Simulation summary

At the r2SCAN+rVV10 level, Ag$_2$BiSbTe$_4$ [P2/m] shows an unscreened free-carrier plasma energy ħω_p of 1.56 eV, a minimum Drude plasma frequency over polarization directions of 1.49 eV, a position of the lowest plasmon resonance of 15.32 eV, a threshold photon energy ħω_ib for interband absorption of 0.55 eV, a solar-weighted absorptance of an optically thick sample of 34 % and a luminous transmittance of a 10 nm thick film of 5 %.
According to DFT (r2SCAN), GeLa$_2$Ru$_2$ [C2/c] has an unscreened free-carrier plasma energy ħω_p of 1.55 eV, a minimum Drude plasma frequency over polarization directions of 1.49 eV, a position of the lowest plasmon resonance of 12.42 eV, a solar-weighted absorptance of an optically thick sample of 42 %, a luminous transmittance of a 10 nm thick film of 16 % and a spectral extent of optical hyperbolicity of 0.00 eV.